DFT results

Ti₄Mn₆AlGe in No. 164; GGA-PBEsol; shear modulus 97 GPa; Young's modulus 251 GPa
Cu₄Mg₃MoO₈ in No. 166; r2SCAN+U; shear modulus 48 GPa; Young's modulus 128 GPa
BaCu₂GaAl₂ in No. 63; r2SCAN meta-GGA; shear modulus 52.2 GPa; Young's modulus 127 GPa; Poisson ratio 0.21; density 5.67 g/cm³; hydrostatic bulk modulus 73.5 GPa; universal anisotropy index 0.14
YSeBr in No. 59; r2SCAN meta-GGA; shear modulus 13 GPa; Young's modulus 32 GPa
Ba₅PdAu₄ in No. 123; r2SCAN meta-GGA; shear modulus 14.3 GPa; Young's modulus 37.9 GPa; Poisson ratio 0.33; density 8.46 g/cm³; hydrostatic bulk modulus 36.9 GPa; universal anisotropy index 0.19
C₂₂H₂₂O₄ in No. 2; r2SCAN+rVV10; shear modulus 5.4 GPa; Young's modulus 14.3 GPa; Poisson ratio 0.33; density 1.39 g/cm³; hydrostatic bulk modulus 12.4 GPa; universal anisotropy index 8.9
BiZn₂IrO₈ in No. 65; r2SCAN meta-GGA; shear modulus 57.1 GPa; Young's modulus 152 GPa; Poisson ratio 0.33; density 7.92 g/cm³; hydrostatic bulk modulus 149 GPa; universal anisotropy index 1.6
BaGeP₂ in No. 15; r2SCAN+rVV10; shear modulus 28.9 GPa; Young's modulus 73.9 GPa; Poisson ratio 0.28; density 4.39 g/cm³; hydrostatic bulk modulus 54.8 GPa; universal anisotropy index 0.27